Computed values

ZnBe₂Se₃ (Cc, #9) / AMSET without the carriers' screening of phonons (r2SCAN's bands fitted to HSE06's, with spin-orbit coupling) / mobility of holes at 900 K by AMSET 12 cm²/(V s) / peak power factor with holes at 900 K by AMSET 15.5 μW/(cm K²) / Seebeck coefficient with 10¹⁹ holes per cm³ at 900 K by AMSET 461 μV/K / peak figure of merit with holes at 900 K for an assumed lattice 0.81 / mobility of holes at 900 K by AMSET along the second-best axis 12 cm²/(V s) / rate at which polar phonons scatter holes in the pure crystal at 900 K 182.8 per ps
cubic ZnIn₂S₄ (Fd3̄m, #227), temperature: 900, bands: hse06, carriers: holes, doping: 19 / AMSET without the carriers' screening of phonons (r2SCAN's bands fitted to HSE06's, with spin-orbit coupling) / mobility of holes at 900 K by AMSET 1 cm²/(V s) / mobility of holes at 900 K by AMSET along the second-best axis 1 cm²/(V s) / share of polar phonons in the pure crystal's scattering of holes at 900 K 94 % / rate at which polar phonons scatter holes in the pure crystal at 900 K 475.3 per ps / mobility with 10¹⁹ holes per cm³ at 900 K by AMSET 1 cm²/(V s) / conductivity with 10¹⁹ holes per cm³ at 900 K by AMSET 2 S/cm